DFT results

CuBaS3 [P21]
functional: r²SCAN
cell volume: 245.0 Å³
number of formula units Z: 2